Calculated properties

formula; symmetry; theory; result
calcium bismuth tantalum oxide Ca2BiTaO6; Pmm2; rVV10; unit cell volume (10 atoms) 167.7 Å³
manganese vanadium oxide Mn7V2O10; P-1; r2SCAN+U; "unit cell volume (19 atoms) 209.4 Å³; volume per atom 11.02 Å³"
scandium indium lead chloride ScInPbCl6; P312; OFR2; "unit cell volume (Z = 1) 271.0 Å³; volume per atom 30.12 Å³"
Ag2 C3 Cu1 N3 S2 Se1; Cm; SevenNet-0 (machine-learned potential); "unit cell volume 531.5 Å³; number of formula units Z 2"
copper aluminum telluride Cu3Al2Te5; Cmc21; r²SCAN; "unit cell volume 1076 Å³; number of formula units Z 4"
ordered CaNiSi0.75Ge0.25; R3; SevenNet-0 (machine-learned potential); "unit cell volume (hexagonal axes) 707.0 Å³; number of atoms in the cell 36"
Ga2 O7 Si2; C2/c; r²SCAN; "unit cell volume 485.3 Å³; number of formula units Z 4; volume per atom 11.03 Å³"
titanium germanide Ti5Ge3; P63/mcm; SevenNet-0 (machine-learned potential); "unit cell volume 260.3 Å³; number of atoms in the cell 16; volume per atom 16.27 Å³"
magnesium aluminum hydride MgAlH5; P21/c; r2SCANh; "unit cell volume (28 atoms) 257.3 Å³; volume per atom 9.190 Å³"
HfZrZn2; P4/mmm; r²SCAN; "unit cell volume 71.96 Å³; number of formula units Z 1"
Ba5YC6; C2/m; MACE-MPA-0 (machine-learned potential); unit cell volume (24 atoms) 589.9 Å³
K2 Ni1 O4; Immm; r2SCAN+U; "unit cell volume 254.9 Å³; number of atoms in the cell 14; volume per atom 18.21 Å³"
S2 Se2 Sn1 Ta1; Pm; PBE+D3(BJ); unit cell volume (Z = 1) 137.7 Å³
Ag3VTe4; P-43m; r2SCAN+rVV10; "unit cell volume 252.5 Å³; number of atoms in the cell 8; volume per atom 31.56 Å³"
tungsten indium oxide W3InO9; P6mm; PET-OMat-S (machine-learned potential); "unit cell volume 190.8 Å³; number of atoms in the cell 13; volume per atom 14.68 Å³"
molybdenum iron iridium germanide MoFeIrGe; R3m; PBEsol; unit cell volume (hexagonal axes, 12 atoms) 162.3 Å³